Calculated properties

compound  symmetry  theory  bulk modulus by the RPA [GPa]
monoclinic InAl₂As₃  No. 9  the RPA on the bulk modulus (on r²SCAN's orbitals)  70.7